compound; theory; hole mass (at 3° from c) [m_e]; hole mass (along b) [m_e]; hole mass (at 3° from the normal to the bc plane) [m_e]
monoclinic gadolinium(III) oxide; r2SCAN; 1.4; 4.5; 18